Calculated properties

Compound & Space group & Case & Method & Result \\
\hline
monoclinic wolframite ScNbO$_4$ & - & 300 K & DFT-r2SCAN & lattice thermal conductivity along the a axis 8.8 W/(m·K); lattice thermal conductivity along the b axis 5.7 W/(m·K); κ$_{ph}$ ∥ c 10 W/(m·K) \\
Ba$_2$Sr$_2$Sb$_2$S & I4/mmm & - & r²SCAN+rVV10 & m$_h$* (ab plane) 1.6 m_e; c-axis hole effective mass 0.32 m_e \\
NiP$_3$/β-Ga$_2$O$_3$(100) Schottky junction & - & - & DFT-r2SCAN & energy per unit interface area 1.68 J m⁻² \\
Cu3Au(111) on Mo2N(001) (anti-anatase structure) & - & - & r²SCAN+rVV10 & interfacial work of separation 2.93 J m⁻²; adhesion energy W$_{ad}$ (capped at twice the metal's surface energy) 2.93 J m⁻²; interface distance d$_{int}$ 2.32 Å \\